Simulation summary

PdCo3SiGe3 in Cm, copper on the palladium site, 1 of 4 replaced; r2SCAN; density of states within about 0.4 eV of the Fermi level 0.501 states/eV per atom
Ba2MgF6 in I4/mmm; HSE06; calculated band gap 9.00 eV
CuGaTeS in Cc, p-type transport; HSE06+SOC; Seebeck coefficient at 900 K (doping 1e+18 per cm³) 670 μV/K; Seebeck coefficient at 900 K (doping 1e+19 per cm³) 473 μV/K; Seebeck coefficient at 900 K (doping 1e+20 per cm³) 288 μV/K; Seebeck coefficient at 900 K (doping 1e+21 per cm³) 142 μV/K
Pd14GaTe in Amm2; r2SCAN; electrons per atom (filled shells, Te 5s) 1.7; band centre from the Fermi level (filled shells, Te 5s) -12.76 eV; electrons per atom (filled shells, Te 5p) 3.7; band centre from the Fermi level (filled shells, Te 5p) -5.77 eV
BiHfZrO6 in Cmm2; r2SCAN; elastic constant (C11) 399 GPa; elastic constant (C12) 13.8 GPa; elastic constant (C13) 149 GPa; elastic constant (C22) 358 GPa; elastic constant (C23) 118 GPa; elastic constant (C33) 391 GPa
Cs2CrBr6 in Fm-3m, [110] axis strained by +3%, remaining dimensions unchanged; PBEsol+DMFT; largest lasting moment of a d shell in the paramagnet 3.145 μB; largest instantaneous moment of a d shell 3.381 μB
MoP2 in Cmc21; r2SCAN; highest phonon frequency 544 cm-1; mean phonon frequency 302 cm-1; Debye temperature of the mean phonon frequency 579 K; widest phonon gap 58 cm-1; zero point energy 56.2 meV/atom; isochoric specific heat at 298 K 0.394 J/(g K)
amorphous La50Hf28Nb22 oxide; r2SCAN (remark: a learned potential made the glass); static dielectric constant 21.929